First-principles data

Task: estimate the r²SCAN result for HfOS (P2₁3, No. 198) (for T = 600 K).
Answer: Λ_median of heat-carrying phonons 24 nm, median group velocity of heat-carrying phonons 2.4 km/s and median phonon scattering time for heat-carrying modes 8.4 ps

Task: estimate the PBEsol result for AcMnTeO6 (P312) (remark: doubtful).
Answer: atomic volume 14 Å³/atom

Task: estimate the r²SCAN+rVV10 result for BiZnSr₂N (P2₁/m, No. 11).
Answer: root-mean-square displacement of Sr along one axis at 0 K 0.044 Å, root-mean-square displacement of Zn along one axis at 0 K 0.046 Å, root-mean-square displacement of Bi along one axis at 0 K 0.035 Å and root-mean-square displacement of N along one axis at 0 K 0.066 Å

Q: What does r²SCAN give for FeTi₈Si₂ (Immm, No. 71)?
A: The zz component of the Fe electric-field-gradient tensor in its principal axis system is 5.21 ×10²¹ V/m², the iron electric field gradient (EFG) asymmetry parameter is 0.32, the zz component of the Si electric-field-gradient tensor in its principal axis system is -1.58 ×10²¹ V/m² and the silicon electric field gradient (EFG) asymmetry parameter is 0.57.

Task: estimate the r²SCAN result for WSr₂N₃ (C2/c, No. 15).
Answer: Fermi-level density of states g(EF) in the presence of SOC 0.27 per eV per atom

Q: What does r²SCAN with HSE06 band edges give for Ga vacancy in chalcopyrite AgGaS2 (I-42d) (in the growth that favours it most) (remark: further charges may be stable)?
A: The formation energy (charge +3, Fermi level at VBM) is 1.94 eV, the formation energy (charge +2, Fermi level at VBM) is 1.58 eV, the formation energy (charge +1, Fermi level at VBM) is 1.72 eV, the formation energy (charge 0, Fermi level at VBM) is 2.42 eV, the formation energy (charge -2, Fermi level at VBM) is 4.43 eV and the formation energy (charge -3, Fermi level at VBM) is 6.07 eV.

Task: estimate the Boltzmann equation in r²SCAN+U result for RbCoMnO4 (P21/m) (temperature: 300) (remark: without scattering by spins).
Answer: orientation-averaged phonon thermal conductivity at room temperature from r²SCAN+U Boltzmann transport calculations 21.10 W m-1 K-1 and lattice thermal conductivity along the least conductive direction at room temperature (r2SCAN+U) 3.35 W m-1 K-1

Q: What does r²SCAN shifted to the HSE06 gap give for AgGdPbS₃ (C2/m, No. 12)?
A: The n(0) is 2.83, the high-frequency relative permittivity is 8.03, the refractive index at 589 nm is 3.16, the Δn (long-wavelength limit) is 0.165, the Δn at 589 nm is 0.334 and the photon energy at which the direct absorption coefficient reaches 1 μm⁻¹ is 2.30 eV.

Task: estimate the HSE06+D3(BJ) result for Sn₂TiSe₆ (P-31m, No. 162) (remark: without LO-TO splitting).
Answer: highest-frequency Γ mode without LO–TO splitting 285 1/cm

Q: What does PBEsol give for ZnRbAs (P-6m2, No. 187)?
A: The shear modulus (VRH average) is 22.71 GPa, the VRH Young's modulus is 55.65 GPa, the stiffness matrix element C11 is 96.77 GPa, the stiffness matrix element C12 is 30.12 GPa and the stiffness matrix element C13 is 7.47 GPa.

Q: What does r²SCAN give for ZrS₂ (P2₁/m, No. 11)?
A: The mean phonon frequency ⟨ω⟩ for Zr atoms is 166 1/cm and the mean phonon frequency ⟨ω⟩ for S atoms is 256 1/cm.

Q: What does rVV10 give for TiVS2Te2 (P-6m2) (on the lattice of TiMoS2Te2)?
A: The DOS near EF (about ±0.2 eV) is 0.781 states/eV per atom, the spin polarization around the Fermi energy is 30.65 % and the maximum local spin moment is 0.913 μB.